Simulation summary

Formula & Space group & Theory & Average volume per atom [Å³ per atom] \\
\hline
manganese iridium germanide MnIrGe2 & No. 59 & DFT-r2SCAN & 14.8 \\